Simulation summary

Task: estimate the a calculation of effective masses (r2SCAN on HSE06's structure, without spin-orbit coupling) result for In₂Te₂Se (Cc).
Answer: energy separation between the CBM and the opposite-spin conduction band edge 0.00 eV, splitting between the lowest and next conduction bands at the conduction band minimum 0.33 eV, minimum VB1–VB2 splitting over states near the VBM 0.00 eV, lowest hole effective mass in any crystal direction 0.62 m0, effective hole mass m_h* along the direction of largest mass 2.08 m0 and depth of the highest opposite-spin valence state below the valence band maximum 0.00 eV